formula & space group & functional & remark & formation energy referenced to the F-43m phases of ScPtSb and ScPtBi [meV/atom] \\
\hline
Sc4Pt4Bi3Sb & P-43m & hybrid DFT (HSE06) & doubtful: it includes the strain energy of another functional's geometry & 2.321 \\